{"formula": "Li2CeHfSe4", "sg": "P2/m", "xc": "DFT-r2SCAN", "total spin moment per formula unit [μB]": 1.21}
{"formula": "SrSiF6", "sg": "I4/m", "xc": "r2SCAN0", "net moment [μB/formula unit]": 0.00}